Simulation summary

cubic CuI(100) on an InP(100) substrate, fit 2 / HSE (remark: not checked against measurements) / valence offset (film less substrate): 0.88 eV / conduction offset (film less substrate): 2.04 eV
Li3Sc3HfS8 in No. 166 / r²SCAN / field gradient Vzz (Li): 0.013 ×10²¹ V/m² / field gradient's asymmetry (Li): 0.97 / quadrupole coupling size (Li): 0.012 MHz / highest NQR line (Li): 0.007 MHz / field gradient Vzz (Sc): -0.117 ×10²¹ V/m² / field gradient's asymmetry (Sc): 0.41
Hf2GaC in No. 194, neutral V_Ga center, Ga-rich / r²SCAN / unrelaxed formation energy: 3.05 eV
wurtzite ZnO, In_Zn–V_O complex / PBE0 / transition level above valence band (+3/+1): 1.07 eV
V6Mn5Ni in No. 71 / r²SCAN / volume: 13 Å³/atom
NbV2P in Cmcm, -2% biaxial strain in the (001) plane / r²SCAN / longest distance from V to its first shell of neighbours: 2.979 Å / strain normal to the (001) plane: 1.659 %
Hf3Te2(001) on ZnGeO3(0001) / r2SCAN+rVV10 / shortest distance across: 2.83 Å / interface dipole: -0.61 eV
CaCoGa2Al4 in No. 123 / phonons alone in r2SCAN, at 300 K / mean free path of electrons at 300 K in r2SCAN: 10.5 nm
C7H6FNO4 in No. 15 / r2SCAN+rVV10 / field gradient Vzz (N): -2.45 ×10²¹ V/m² / field gradient's asymmetry (N): 0.85 / quadrupole coupling size (N): 1.21 MHz / highest NQR line (N): 1.16 MHz / field gradient Vzz (F): -6.23 ×10²¹ V/m² / field gradient's asymmetry (F): 0.42
CaNiOs2O8 in No. 65, Os-189 Moessbauer spectrometry / r²SCAN / isomer shift against a source of ¹⁸⁹Ir (Os): -1.09 mm/s
ScVPd14 in No. 123 / r2SCAN + spin-orbit coupling / orbital moments (spins along c, V): -0.005 μB
ordered Ba0.8Ca0.2Te in No. 166 / r2SCAN+rVV10 / gap slope with pressure: -64.0 meV/GPa / theoretical gap slope with log volume: 2.17 eV / theoretical least direct gap slope with log volume: 1.99 eV / hydrostatic bulk modulus: 33.9 GPa
Sr4Sn4O11 in No. 1 / HSE06 + spin-orbit coupling / undoped conductivity over relaxation time (900 K): 5e-05 ×10¹⁸ per Ω m s
Hf2ZrCo2Si3 in No. 63 / r²SCAN / field gradient Vzz (Hf): 7.68 ×10²¹ V/m² / field gradient's asymmetry (Hf): 0.48 / quadrupole coupling size (Hf): 626 MHz / highest NQR line (Hf): 131 MHz / field gradient Vzz (Zr): -4.04 ×10²¹ V/m² / field gradient's asymmetry (Zr): 0.83
RbYBeTe3 in Cmcm / r2SCAN+rVV10 / band centre from the valence band top (filled shells, Te 5p): -2.03 eV
Fe6IrPt in No. 123 / r2SCAN + spin-orbit coupling / spin magnetisation: 2.15 T